First-principles data

When CaO2 (Pna21) is calculated with DFT (r2SCAN) (remark: The zero-point shift is larger than 1.5 eV, far beyond any that we have tested, so it's doubtful), the electron-phonon contribution to the band gap temperature coefficient at 300 K (fixed lattice) is -1.67 meV/K, the band gap ZPR at fixed lattice parameters is -1580 meV and the electron-phonon renormalization of the band gap at 300 K (fixed lattice) is -1804 meV.

We ran DFT (r2SCAN) on IrPTe (P21/c, #14) and found that its elastic tensor component C11 is 277 GPa, its elastic tensor component C12 is 76.2 GPa, its elastic tensor component C13 is 72.7 GPa, its elastic tensor component C22 is 354 GPa, its elastic tensor component C23 is 74.0 GPa and its elastic tensor component C33 is 315 GPa.

We ran hybrid DFT (HSE06) on AgCd2Cl9K3 (P-3m1, #164) and found that its magnitude of the largest Ag magnetic moment within atomic spheres is 0.31 Bohr magnetons.

When barium pyroborate (P-1, #2) is calculated with DFT (r2SCAN), the wavenumber of the highest-lying longitudinal polar phonon is 1470 cm^-1.

When AgAuCuPt (P4mm, #99) is calculated with DFT (r2SCAN), the L* value is 84, the colour parameter a* is 0.00, the CIELAB b* is 5 and the colour coordinate C* (CIELAB) is 5.

We ran r2SCAN+rVV10 with HSE06 band edges on the PbSe(100)/NaBr(100) interface and found that its valence-band offset (PbSe minus NaBr) is 2.94 eV and its conduction-band offset (PbSe minus NaBr) is -2.09 eV.

We ran DFT (r2SCAN) on O12Pb3Sr4Zr (P-1, #2) (+0.8% biaxial strain in the (010) plane) and found that its energy difference ΔE with respect to the unstrained lattice is 1.297 meV/atom and its mean biaxial stress (tension positive) is 1.775 GPa.

We ran r2SCAN+rVV10 on Ca2S (R-3m, #166) and found that its theoretical Eg is 0.00 eV.

When O6Rb2RhTl2 (C2/m, #12) is calculated with DFT (r2SCAN), the Vzz(Rh) is 6.52 ×10²¹ V/m² and the η of the EFG at Rh is 0.30.

When CsRb(N3)2 (I422) is calculated with r2SCAN shifted to the HSE06 gap, the RI at 589 nm (polarization ⊥ c) is 1.87 and the index of refraction for c-polarized light (589 nm) is 1.49.

When In2O5Si (Pnnm, #58) is calculated with DFT (r2SCAN), the most intense Raman peak is 236 cm^-1, the % of total integrated Raman intensity in the dominant peak is 30, the scattering efficiency per unit path length and solid angle of the strongest Raman peak is 46 ×10⁻⁹ per cm per sr, the Raman efficiency summed over all modes is 150 ×10⁻⁹ per cm per sr and the average high-frequency dielectric constant ε∞ is 3.15.

When amorphous B29Co38Ni33 is calculated with DFT (r2SCAN) (remark: a learned potential made the glass), the phonon heat capacity Cv(500 K) in the harmonic approximation is 0.518 J/g·K and the phonon heat capacity Cv(600 K) in the harmonic approximation is 0.529 J/g·K.